First-principles data

When Fe$_{2}$MgO$_{6}$Pt [#146] is calculated with r2SCAN+U, the unit cell volume (hexagonal axes) is 313.8 Å³ and the number of formula units Z is 3.
We ran r2SCAN on Hf$_{2}$Sb$_{3}$Sn [#115] and found that its unit cell volume is 142.8 Å³ and its number of atoms in the cell is 6.
When Al$_{9}$Li$_{3}$Ni$_{4}$ [#221] is calculated with PBE, the unit cell volume (16 atoms) is 207.7 Å³.
When Cu$_{4}$NiRh$_{5}$ [#156] is calculated with HSE06, the unit cell volume is 128.0 Å³, the number of formula units Z is 1 and the volume per atom is 12.80 Å³.
When CoF$_{3}$O$_{2}$Rb$_{4}$ [#4] is calculated with r2SCAN, the unit cell volume is 423.8 Å³ and the number of formula units Z is 2.
We ran r2SCAN on HgPbSe$_{2}$ [#123] and found that its unit cell volume (8 atoms) is 216.2 Å³.
When MnNi$_{2}$Pd [#47] is calculated with PET-OMat-S (machine-learned potential), the unit cell volume (4 atoms) is 50.35 Å³.
We ran PBE on GePb [#216] and found that its unit cell volume (Z = 4) is 269.2 Å³.
We ran r2SCAN on As$_{2}$HgSn [#122] and found that its unit cell volume (Z = 4) is 456.3 Å³.
When Li14Al2Si3 [R-3m] is calculated with PBE, the unit cell volume (hexagonal axes) is 868.1 Å³ and the number of formula units Z is 3.
When C$_{3}$GaNSi$_{3}$ [#6] is calculated with PBEsol, the unit cell volume (8 atoms) is 84.16 Å³.
When B$_{3}$CsGeO$_{7}$ [#33] is calculated with optB88-vdW, the unit cell volume is 656.6 Å³ and the number of atoms in the cell is 48.
When Sc6InGaAl4N12 [P-1] is calculated with PBEsol, the unit cell volume (Z = 1) is 245.6 Å³.
We ran r2SCAN+rVV10 on beta-NaFeO2-type GaLiSe$_{2}$ and found that its unit cell volume is 369.0 Å³ and its number of atoms in the cell is 16.
We ran vdW-DF-cx on 2H-MoTe$_{2}$ and found that its unit cell volume (6 atoms) is 150.8 Å³ and its volume per atom is 25.14 Å³.
We ran PET-MAD-S 1.6+D3(BJ) (machine-learned potential) on AsCdPSn [#24] and found that its unit cell volume (Z = 4) is 423.1 Å³ and its volume per atom is 26.45 Å³.